Computed values

DFT (r2SCAN) predicts that GeLa5Zn4 (P4/mmm) has an E_above_hull of 72 meV/atom, a cohesive energy per atom of 3.36 eV atom⁻¹, a DOS(EF) of 0.93 per eV per atom, a Sommerfeld parameter γ from the bare DOS at EF of 22.0 mJ/(mol K²) and a volumetric mass density of 6.42 g/cc. PBEsol+DMFT gives Co3Mo (I4/mmm) (on the lattice of MoPt3) a linear specific heat coefficient γ of 73.04 mJ/(mol K²).